First-principles data

Task: estimate the r2SCAN+rVV10 result for monoclinic Ba2CdO2I2 (space group No. 12).
Answer: electron effective mass 0.42 electron masses

Task: estimate the HSE06 result for Ag2Ga2S3Te (space group C2).
Answer: electron effective mass 0.16 electron masses

Task: estimate the r2SCAN+rVV10 result for monoclinic PtSnS4 (space group No. 12).
Answer: electron effective mass 0.71 electron masses

Task: estimate the r2SCAN+U result for monoclinic Li4Fe3TeO12 (space group No. 3).
Answer: electron effective mass 9.60 electron masses

Task: estimate the MGGAC result for orthorhombic Cd2Mg2STeSe2 (space group No. 38).
Answer: electron effective mass 0.23 electron masses

Task: estimate the r²SCAN result for triclinic Ti4SnO10 (space group No. 2).
Answer: electron effective mass 1.70 electron masses

Measurements on CdTe (zincblende, F-43m) find an electron mass of 0.11 m_e (300 K).
Task: estimate the LDA (VWN) result for trigonal cadmium(II) telluride (CdTe) (space group No. 164).
Answer: electron effective mass 0.12 electron masses

Task: estimate the r2SCAN+rVV10 result for Ca3Bi2Te6 (space group R-3m).
Answer: electron effective mass 0.49 electron masses